{"compound": "Rh3Co", "space_group": "Pm-3m", "system": "+1.5% uniaxial strain along [110]", "method": "PBEsol+DMFT", "γel [mJ/(mol K²)]": 26.472}
{"compound": "Al3CoRh2Ti3", "space_group": "P-62m", "method": "PBEsol+DMFT", "γel [mJ/(mol K²)]": 22.536}
{"compound": "Ti6Zn2C", "space_group": "Fm-3m", "method": "PBEsol+DMFT", "γel [mJ/(mol K²)]": 46.188}
{"compound": "TaPd", "space_group": "P4/nmm", "method": "PBEsol+DMFT", "γel [mJ/(mol K²)]": 2.320}
{"compound": "MoPtS6V", "space_group": "Cm", "system": "at 1 GPa", "method": "PBEsol+DMFT", "γel [mJ/(mol K²)]": 8.172}
{"compound": "HfN2Nb2V", "space_group": "Amm2", "method": "PBEsol+DMFT", "γel [mJ/(mol K²)]": 13.212}
{"compound": "O4Ti2V", "space_group": "Fdd2", "method": "PBEsol+DMFT", "γel [mJ/(mol K²)]": 50.533}
{"compound": "TiW7", "space_group": "P4/mmm", "method": "PBEsol+DMFT", "γel [mJ/(mol K²)]": 6.912}
{"compound": "CoHf3O", "space_group": "Cmcm", "method": "PBEsol+DMFT", "γel [mJ/(mol K²)]": 5.925}
{"compound": "Al2Co4GaSn", "space_group": "Pmmm", "method": "PBEsol+DMFT", "γel [mJ/(mol K²)]": 34.064}
{"compound": "orthorhombic palladium monogermanide (PdGe)", "method": "PBEsol+DMFT", "γel [mJ/(mol K²)]": 1.070}
{"compound": "CrIr7", "space_group": "Fm-3m", "system": "+3% biaxial strain in the (111) plane, other dimensions held", "method": "PBEsol+DMFT", "γel [mJ/(mol K²)]": 41.480}